[r2SCAN+U] F₅O₇V₆ [P1, no. 1]: average Bader volume of V = 7.9 Å3, average Bader volume of O = 12.6 Å3, average Bader volume of F = 11.6 Å3
[r²SCAN] CrMnRh4Al2 [P4/mmm]: average Bader volume of Cr = 9.7 Å3, average Bader volume of Mn = 10.0 Å3, average Bader volume of Rh = 19.3 Å3, average Bader volume of Al = 5.8 Å3